Computed values

crystal; symmetry; theory; remark; result
K2AgAsCl6; I4/m, no. 87; r2SCAN+rVV10; -; net moment 0.00 μB/formula unit
YFe2Al2; I4/mmm, no. 139; r2SCAN; other calculations of this phase find no net moment; total magnetic moment 3.85 μB per formula unit
InSbNi2O6; R3, no. 146; PBEsol; -; magnetic moment per formula unit 0.00 μB
Na3K3Zn2NiO6; P31m, no. 157; HSE06; another spin order may be lower; total spin moment 2.88 μB per formula unit
NaLiMg2Sb2O8; I-4, no. 82; r2SCAN; -; total magnetic moment per formula unit 0.00 μB
C6H18Cr2N12; R-3, no. 148; rVV10; another spin order may be lower; magnetic moment per formula unit 6.00 μB
Hf3Zr2Mn; Cmmm, no. 65; r2SCAN; -; magnetic moment per formula unit 0.00 μB
Cd5SeS4; Cmc2_1, no. 36; r2SCAN; -; total magnetic moment 0.00 μB/formula unit
V5F12; P-1; r2SCAN+rVV10; -; net magnetic moment 13.00 μB per formula unit
BaPt2Si2; Fddd, no. 70; r2SCAN; -; net magnetic moment 0.00 μB per formula unit
MnTa2Te6; C2/m, no. 12; r2SCAN+rVV10; the magnetic order is undecided; total magnetic moment 0.00 μB per formula unit
ZnNi2GeO5; P6_3/mmc, no. 194; r2SCAN+U; -; magnetic moment 0.00 μB per formula unit
Zn2P2S; I-4m2, no. 119; r2SCANh; -; total magnetic moment per formula unit 0.00 μB
Bi13As2; P-3m1, no. 164; r2SCAN+rVV10; -; magnetic moment 0.00 μB per formula unit
Ta3Se2; P-3m1, no. 164; r2SCAN+rVV10; -; total spin moment 0.00 μB per formula unit
LiMn(PO4)(OH); P-1; r2SCAN+U; -; magnetic moment per formula unit 0.00 μB
Ce2Ir5B2; R-3m, no. 166; r2SCAN; the magnetic order is undecided; net magnetisation per formula unit 0.87 Bohr magnetons
LiB (lithium monoboride); C2/m, no. 12; r2SCAN; -; magnetic moment 0.00 μB per formula unit
NaY3Zn2Bi4; P6_3/mmc, no. 194; r2SCAN; -; total spin moment per formula unit 0.00 μB
CaPt3S4; Pm-3n; r2SCAN+rVV10; -; magnetic moment per formula unit 0.00 μB
Sr3LaMnCrO8; Amm2, no. 38; r2SCAN+U; -; magnetic moment 0.00 μB/formula unit
Ni7Ga2O10; P-1, no. 2; r2SCAN+U; -; magnetic moment 0.00 μB per formula unit
Be3BN3; P6_3/mmc, no. 194; r2SCAN; -; total magnetic moment per formula unit 0.00 μB
CaZn2N2; P-3m1, no. 164; r2SCAN+rVV10; -; magnetic moment 0.00 μB/formula unit